HSE06 predicts that AgPdIrO$_{4}$ [Imma, orthorhombic] has a maximum magnitude of the atomic-sphere moment μ(Ir) of 0.74 Bohr magnetons.

HSE06 + SOC gives free holes in Ca(PF$_{6}$)F [P-1, triclinic] (remark: The holes are so heavy that they may hop rather than move in bands, which the calculation assumes) a thermoelectric power (TEP) at 900 K with doping of 1e+18 per cubic centimetre of 880 μV/K, a thermoelectric power (TEP) at 900 K with doping of 1e+19 per cubic centimetre of 681 μV/K, a thermoelectric power (TEP) at 900 K with doping of 1e+20 per cubic centimetre of 483 μV/K and a thermoelectric power (TEP) at 900 K with doping of 1e+21 per cubic centimetre of 283 μV/K.